We ran r2SCAN+rVV10 on trigonal BaMgCdBr6 [P-31c] and found that its electron density-of-states effective mass is 0.45 m₀, its effective density of states in the conduction band at 300 K is 7.5e+18 cm^-3, its CB1–CB2 separation is 0.30 eV, its effective hole mass is 5.7 m₀, its effective hole mass for density of states calculations is 11 m₀ and its effective density of states for holes at T = 300 K is 8.8e+20 cm^-3.
When triclinic CaCo2(P2O7)2 [P1] is calculated with r2SCAN+U, the electron density-of-states effective mass is 13 m₀, the effective density of states in the conduction band at 300 K is 1.2e+21 cm^-3, the energy of the next same-spin conduction band above the lowest conduction band is 0.22 eV, the effective hole mass is 14 m₀, the effective hole mass for density of states calculations is 11 m₀ and the effective density of states for holes at T = 300 K is 9e+20 cm^-3.
We ran DFT-r2SCAN on triclinic KYb(SO4)2 [P-1] and found that its electron density-of-states effective mass is 12 m₀, its effective density of states in the conduction band at 300 K is 1.1e+21 cm^-3, its energy of the next same-spin conduction band above the lowest conduction band is 0.00 eV, its effective hole mass is 9.7 m₀, its effective hole mass for density of states calculations is 7.7 m₀ and its effective density of states for holes at T = 300 K is 5.4e+20 cm^-3.
When orthorhombic Ba2Ag8S7 [Pmn21] is calculated with DFT-r2SCAN, the electron density-of-states effective mass is 0.77 m₀, the effective density of states in the conduction band at 300 K is 1.7e+19 cm^-3, the CB1–CB2 separation is 0.05 eV, the effective hole mass is 1.0 m₀, the effective hole mass for density of states calculations is 1.9 m₀ and the effective density of states for holes at T = 300 K is 6.4e+19 cm^-3.
We ran r2SCAN+U+rVV10 on rhombohedral Rb3CrCl6 [R-3c] and found that its electron density-of-states effective mass is 8.3 m₀, its effective density of states in the conduction band at 300 K is 6e+20 cm^-3, its energy of the next same-spin conduction band above the lowest conduction band is 0.00 eV, its energy separation to the opposite-spin conduction band minimum is 1.31 eV, its effective hole mass is 10 m₀ and its effective hole mass for density of states calculations is 9.0 m₀.
We ran r2SCAN+rVV10 on triclinic C18H20N2O14S2 [P-1] and found that its electron density-of-states effective mass is 21 m₀, its effective density of states in the conduction band at 300 K is 2.5e+21 cm^-3, its CB1–CB2 separation is 1.43 eV, its effective hole mass is 12 m₀, its effective hole mass for density of states calculations is 12 m₀ and its effective density of states for holes at T = 300 K is 1.1e+21 cm^-3.
When Ag3VSe2S2 [Cmm2] is calculated with r2SCAN+rVV10, the electron density-of-states effective mass is 12 m₀, the effective density of states in the conduction band at 300 K is 1e+21 cm^-3, the CB1–CB2 separation is 0.00 eV, the effective hole mass is 0.81 m₀, the effective hole mass for density of states calculations is 1.0 m₀ and the effective density of states for holes at T = 300 K is 2.7e+19 cm^-3.
We ran r2SCAN+rVV10 on triclinic C17H14ClFN2O [P-1] and found that its electron density-of-states effective mass is 16 m₀, its effective density of states in the conduction band at 300 K is 1.6e+21 cm^-3, its CB1–CB2 separation is 0.00 eV, its effective hole mass is 16 m₀, its effective hole mass for density of states calculations is 14 m₀ and its effective density of states for holes at T = 300 K is 1.2e+21 cm^-3.
When orthorhombic CsRuTeO6 [Imma] is calculated with DFT-r2SCAN, the electron density-of-states effective mass is 2.7 m₀, the effective density of states in the conduction band at 300 K is 1.1e+20 cm^-3, the energy of the next same-spin conduction band above the lowest conduction band is 0.00 eV, the effective hole mass is 4.2 m₀, the effective hole mass for density of states calculations is 4.8 m₀ and the effective density of states for holes at T = 300 K is 2.6e+20 cm^-3.
When WSF4 [Pca21] is calculated with r2SCAN+U+rVV10, the electron density-of-states effective mass is 10 m₀, the effective density of states in the conduction band at 300 K is 8.4e+20 cm^-3, the CB1–CB2 separation is 0.00 eV, the effective hole mass is 17 m₀, the effective hole mass for density of states calculations is 9.8 m₀ and the effective density of states for holes at T = 300 K is 7.8e+20 cm^-3.
We ran r2SCAN+U on trigonal LiCaCeCl6 [P-31c] and found that its electron density-of-states effective mass is 24 m₀, its effective density of states in the conduction band at 300 K is 2.9e+21 cm^-3, its energy of the next same-spin conduction band above the lowest conduction band is 0.00 eV, its energy separation to the opposite-spin conduction band minimum is 0.85 eV, its effective hole mass for density of states calculations is 29 m₀ and its effective density of states for holes at T = 300 K is 4e+21 cm^-3.
When K2NaInI4 [P2/m] is calculated with r2SCAN+rVV10, the electron density-of-states effective mass is 0.75 m₀, the effective density of states in the conduction band at 300 K is 1.6e+19 cm^-3, the CB1–CB2 separation is 0.54 eV, the effective hole mass is 1.7 m₀, the effective hole mass for density of states calculations is 2.4 m₀ and the effective density of states for holes at T = 300 K is 9.4e+19 cm^-3.
We ran DFT-r2SCAN on monoclinic La3Si2O7Cl3 [P21] and found that its electron density-of-states effective mass is 20 m₀, its effective density of states in the conduction band at 300 K is 2.2e+21 cm^-3, its CB1–CB2 separation is 0.00 eV, its effective hole mass is 7.4 m₀, its effective hole mass for density of states calculations is 8.0 m₀ and its effective density of states for holes at T = 300 K is 5.7e+20 cm^-3.
When rhombohedral Na4Y3CrS8 [R-3m] is calculated with DFT-r2SCAN, the electron density-of-states effective mass is 1.1 m₀, the effective density of states in the conduction band at 300 K is 3.1e+19 cm^-3, the energy of the next same-spin conduction band above the lowest conduction band is 0.26 eV, the effective hole mass is 1.3 m₀, the effective hole mass for density of states calculations is 2.3 m₀ and the effective density of states for holes at T = 300 K is 9e+19 cm^-3.
When cubic K2LaPuO6 [Fm-3m] is calculated with DFT-r2SCAN, the electron density-of-states effective mass is 24 m₀, the effective density of states in the conduction band at 300 K is 2.9e+21 cm^-3, the energy of the next same-spin conduction band above the lowest conduction band is 0.00 eV, the effective hole mass is 2.2 m₀, the effective hole mass for density of states calculations is 6.2 m₀ and the effective density of states for holes at T = 300 K is 3.9e+20 cm^-3.
When monoclinic Tl3BiS3 [P21/m] is calculated with r2SCAN+rVV10, the electron density-of-states effective mass is 1.1 m₀, the effective density of states in the conduction band at 300 K is 2.7e+19 cm^-3, the CB1–CB2 separation is 0.00 eV, the effective hole mass is 0.32 m₀, the effective hole mass for density of states calculations is 0.53 m₀ and the effective density of states for holes at T = 300 K is 9.8e+18 cm^-3.
When trigonal ordered Rb0.5K1.5RuO4 [P-3m1] is calculated with DFT-r2SCAN, the electron density-of-states effective mass is 6.0 m₀, the effective density of states in the conduction band at 300 K is 3.6e+20 cm^-3, the energy of the next same-spin conduction band above the lowest conduction band is 0.00 eV, the effective hole mass is 17 m₀, the effective hole mass for density of states calculations is 14 m₀ and the effective density of states for holes at T = 300 K is 1.3e+21 cm^-3.
We ran DFT-r2SCAN on triclinic Ag2AlSbS4 [P1] and found that its electron density-of-states effective mass is 1.6 m₀, its effective density of states in the conduction band at 300 K is 5.1e+19 cm^-3, its CB1–CB2 separation is 0.62 eV, its effective hole mass is 1.2 m₀, its effective hole mass for density of states calculations is 2.0 m₀ and its effective density of states for holes at T = 300 K is 7.2e+19 cm^-3.
When CeHPo [P-6m2] is calculated with DFT-r2SCAN, the electron density-of-states effective mass is 6.3 m₀, the effective density of states in the conduction band at 300 K is 4e+20 cm^-3, the energy of the next same-spin conduction band above the lowest conduction band is 0.00 eV, the effective hole mass is 10 m₀, the effective hole mass for density of states calculations is 8.3 m₀ and the effective density of states for holes at T = 300 K is 6e+20 cm^-3.
When Ca2RhTaO6 [P21/c] is calculated with DFT-r2SCAN, the electron density-of-states effective mass is 1.2 m₀, the effective density of states in the conduction band at 300 K is 3.2e+19 cm^-3, the CB1–CB2 separation is 0.00 eV, the effective hole mass is 4.1 m₀, the effective hole mass for density of states calculations is 12 m₀ and the effective density of states for holes at T = 300 K is 1e+21 cm^-3.
We ran r2SCAN+rVV10 on C5H6S4 [C2/c] and found that its electron density-of-states effective mass is 7.1 m₀, its effective density of states in the conduction band at 300 K is 4.7e+20 cm^-3, its CB1–CB2 separation is 0.00 eV, its effective hole mass is 11 m₀, its effective hole mass for density of states calculations is 11 m₀ and its effective density of states for holes at T = 300 K is 9.5e+20 cm^-3.
When monoclinic Sr2AsH [P21/c] is calculated with r2SCAN+rVV10, the electron density-of-states effective mass is 1.8 m₀, the effective density of states in the conduction band at 300 K is 6.2e+19 cm^-3, the CB1–CB2 separation is 0.00 eV, the effective hole mass is 0.80 m₀, the effective hole mass for density of states calculations is 1.1 m₀ and the effective density of states for holes at T = 300 K is 2.9e+19 cm^-3.
We ran r2SCAN+rVV10 on orthorhombic Rb2AuAs [Cmcm] and found that its electron density-of-states effective mass is 0.42 m₀, its effective density of states in the conduction band at 300 K is 6.8e+18 cm^-3, its CB1–CB2 separation is 0.39 eV, its effective hole mass is 2.1 m₀, its effective hole mass for density of states calculations is 2.0 m₀ and its effective density of states for holes at T = 300 K is 6.9e+19 cm^-3.
When Rb4MgU3O12 [Im-3m] is calculated with DFT-r2SCAN, the electron density-of-states effective mass is 19 m₀, the effective density of states in the conduction band at 300 K is 2e+21 cm^-3, the CB1–CB2 separation is 0.00 eV, the effective hole mass is 14 m₀, the effective hole mass for density of states calculations is 30 m₀ and the effective density of states for holes at T = 300 K is 4.1e+21 cm^-3.